Al2Rh3Fe [P4/mmm, #123] | r2SCAN | nearest neighbours (Rh–Al) 2.57 Å | nearest neighbours (Fe–Rh) 2.60 Å
Bi2SnSr2 [Immm, #71] | r²SCAN+rVV10 | nearest neighbours (Bi–Bi) 3.19 Å | nearest neighbours (Sn–Bi) 3.22 Å | nearest neighbours (Sr–Bi) 3.51 Å
Pr2GeI2 [P-3m1] | r²SCAN+rVV10 | nearest neighbours (Pr–Ge) 3.02 Å | nearest neighbours (Pr–I) 3.26 Å
TlHfH2Cl8 [C2/m] | r²SCAN+rVV10 | nearest neighbours (H–Cl) 1.33 Å | nearest neighbours (Hf–Cl) 2.43 Å | nearest neighbours (Tl–Cl) 2.77 Å
WCa2BaN4 [Pmn2_1, #31] | r2SCAN | nearest neighbours (W–N) 1.87 Å | nearest neighbours (Ca–N) 2.34 Å | nearest neighbours (Ba–N) 2.63 Å
Y10RuIn3 [P63/mmc] | r2SCAN | nearest neighbours (Y–Ru) 2.77 Å | nearest neighbours (Y–In) 3.14 Å
IrRuTaSc [F-43m, #216] | r2SCAN | nearest neighbours (Sc–Ir) 2.76 Å | nearest neighbours (Sc–Ru) 2.76 Å | nearest neighbours (Ta–Ru) 2.76 Å
Ba2Sc2O5 [Pbam] | r2SCAN | nearest neighbours (Sc–O) 1.96 Å | nearest neighbours (Ba–O) 2.69 Å
CuCo2Ti [P4/mmm, #123] | r2SCAN | nearest neighbours (Co–Cu) 2.51 Å | nearest neighbours (Ti–Co) 2.51 Å
IrRhHf [P6_3/mmc, #194] | r2SCAN | nearest neighbours (Hf–Rh) 2.58 Å | nearest neighbours (Ir–Ir) 2.74 Å
Al9Cu4La11 [Cmmm, #65] | r2SCAN | nearest neighbours (Cu–Al) 2.84 Å | nearest neighbours (La–Cu) 2.97 Å | nearest neighbours (La–Al) 3.27 Å
Pt8Y2Sb [Amm2, #38] | r2SCAN | nearest neighbours (Pt–Sb) 2.42 Å | nearest neighbours (Pt–Pt) 2.64 Å | nearest neighbours (Y–Pt) 2.88 Å
MoW2 [P-3m1, #164] | r2SCAN | nearest neighbours (W–Mo) 2.74 Å
Pt2NiGe4 [R-3m, #166] | r2SCAN | nearest neighbours (Pt–Ge) 2.48 Å | nearest neighbours (Ni–Ge) 2.50 Å
ZnY4Se3 [Pm-3m, #221] | r2SCAN | nearest neighbours (Y–Se) 2.89 Å | nearest neighbours (Y–Zn) 2.89 Å
In2Pd2Ni2ZrHf [P-4m2, #115] | r2SCAN | nearest neighbours (Hf–Ni) 2.77 Å | nearest neighbours (Hf–Pd) 2.77 Å | nearest neighbours (Ni–In) 2.77 Å | nearest neighbours (Pd–In) 2.77 Å | nearest neighbours (Zr–Ni) 2.80 Å
KBr2F [P4/mmm, #123] | r²SCAN+rVV10 | nearest neighbours (Br–Br) 2.35 Å | nearest neighbours (Br–F) 2.48 Å | nearest neighbours (K–F) 2.69 Å
Y4GeS3 [R-3m] | r2SCAN | nearest neighbours (Y–S) 2.76 Å | nearest neighbours (Y–Ge) 2.82 Å
WPt3Zn2 [P4/mmm] | r2SCAN | nearest neighbours (Pt–Zn) 2.67 Å | nearest neighbours (W–Pt) 2.76 Å
RuFe2Nb [F-43m, #216] | r2SCAN | nearest neighbours (Fe–Fe) 2.62 Å | nearest neighbours (Fe–Ru) 2.62 Å | nearest neighbours (Nb–Fe) 2.62 Å
Sn2AlNb5 [I4/mcm, #140] | r2SCAN | nearest neighbours (Al–Al) 2.58 Å | nearest neighbours (Nb–Nb) 2.58 Å | nearest neighbours (Nb–Al) 2.77 Å | nearest neighbours (Nb–Sn) 2.83 Å
O3-type TiNaS2 | r2SCAN | nearest neighbours (Ti–S) 2.50 Å | nearest neighbours (Na–S) 2.81 Å
DyCsS2 [R-3m, #166] | r²SCAN+rVV10 | nearest neighbours (Dy–S) 2.76 Å | nearest neighbours (Cs–S) 3.46 Å
MnTaSe4 [P2/m] | r²SCAN+rVV10 | nearest neighbours (Mn–Se) 2.55 Å | nearest neighbours (Ta–Se) 2.55 Å